Simulation summary

Crystal & Symmetry & Method & Magnetic moment [μB/formula unit] \\
\hline
Ti$_{2}$BC & Pmma, orthorhombic & r2SCAN & 0.00 \\
CuNbO3 & C2/m & r2SCAN+U+rVV10 & 0.00 \\